DFT-r2SCAN predicts that a-ZrSrLaOx (Zr:Sr:La = 75:19:6) (remark: a learned potential made the glass) has a static dielectric constant of 19.937.

DFT-r2SCAN predicts that amorphous aluminum silicon oxide (Si/(Al+Si) = 0.16) (remark: a learned potential made the glass) has a static dielectric constant of 7.806.

DFT-r2SCAN gives amorphous indium aluminum tin oxide (Al/(In+Al+Sn) = 0.16, Sn/(In+Al+Sn) = 0.07) (remark: a learned potential made the glass) a static dielectric constant of 14.5.

DFT-r2SCAN predicts that a-Si-B-Mg-O-N (cation ratio Si:B:Mg = 74:16:10, N/(N+O) = 0.56) (remark: a learned potential made the glass) has a static dielectric constant of 6.412.

DFT-r2SCAN predicts that a-LaSiOx (La:Si = 65:35) (remark: a learned potential made the glass) has a static dielectric constant of 16.420.

DFT-r2SCAN predicts that a-Ge–Se–S (46 at.% Ge, 40 at.% Se and 14 at.% S) (remark: a learned potential made the glass) has a static dielectric constant of 17.610.

DFT-r2SCAN predicts that a-Ge–Sb–Te–Se (22 at.% Ge, 20 at.% Sb, 48 at.% Te and 10 at.% Se) (remark: a learned potential made the glass) has a static dielectric constant of 28.060.

DFT-r2SCAN gives a-In–As–Te (19 at.% In, 28 at.% As and 53 at.% Te) (remark: a learned potential made the glass) a static dielectric constant of 22.991.

DFT-r2SCAN gives a-TiTaHfOx (Ti:Ta:Hf = 66:19:15) (remark: a learned potential made the glass) a static dielectric constant of 25.338.

DFT-r2SCAN predicts that amorphous Zn37Al36Si27 oxide (remark: a learned potential made the glass) has a static dielectric constant of 8.231.

DFT-r2SCAN predicts that amorphous Si79Al21 oxynitride with 13% N (remark: a learned potential made the glass) has a static dielectric constant of 5.396.

DFT-r2SCAN gives a-HfZrMgOx (Hf:Zr:Mg = 69:16:15) (remark: a learned potential made the glass) a static dielectric constant of 19.554.

DFT-r2SCAN predicts that a-SiN (atomic ratio Si:N = 57:43, ρ = 2.342 g/cm³) (remark: a learned potential made the glass) has a static dielectric constant of 10.119.

DFT-r2SCAN predicts that a-ZrAlTaOx (Zr:Al:Ta = 75:18:7) (remark: a learned potential made the glass) has a static dielectric constant of 22.170.

DFT-r2SCAN predicts that a-Si-Zr-O-N (cation ratio Si:Zr = 95:5, N/(N+O) = 0.8) (remark: a learned potential made the glass) has a static dielectric constant of 8.866.